| formula | symmetry | system | functional | result |
|---|---|---|---|---|
| Sn4S6SeTe | R3m | - | PET-OMat-S (machine-learned potential) | lowest optical phonon at the zone centre (negative if imaginary) 60.66 cm⁻¹ |
| Pb5Se4Te | R-3m | - | r2SCAN | lowest optical phonon at the zone centre (negative if imaginary) 21.38 cm⁻¹ |
| Rh7Ga | Fm-3m | +0.8% [001] uniaxial strain | HSE06 | lowest optical phonon at the zone centre (negative if imaginary) 118.3 cm⁻¹ |
| Cs3RbAu2P2 | Pm | - | r2SCAN | lowest optical phonon at the zone centre (negative if imaginary) 30.09 cm⁻¹ |
| RbYS2 | P6_3/mmc | under biaxial strain of +2.25% in the (10-10) plane | r2SCAN | lowest optical phonon at the zone centre (negative if imaginary) 42.13 cm⁻¹ |
| Zn8S3Se5 | R3m | - | r2SCAN | lowest optical phonon at the zone centre (negative if imaginary) 27.95 cm⁻¹; mean lattice thermal conductivity at 300 K 13.22 W/(m K); lattice thermal conductivity across the c axis at 300 K 14.10 W/(m K); lattice thermal conductivity along the c axis at 300 K 11.46 W/(m K); mean lattice thermal conductivity at 300 K with a single isotope of each element 13.74 W/(m K) |
| Y2Ir2In | Immm | - | PBEsol | lowest optical phonon at the zone centre (negative if imaginary) 83.63 cm⁻¹ |
| BaSr2ZrSn2O9 | P3m1 | - | PBEsol | lowest optical phonon at the zone centre (negative if imaginary) -123.2 cm⁻¹ |